1. Li1 Mg1 O4 V1 (Cmcm): r2SCAN vibrational free energy (50 K) 77 meV/atom, vibrational free energy (100 K) 76 meV/atom, vibrational free energy (200 K) 70 meV/atom, vibrational free energy (298 K) 57 meV/atom, vibrational free energy (600 K) -18 meV/atom, vibrational free energy (1000 K) -171 meV/atom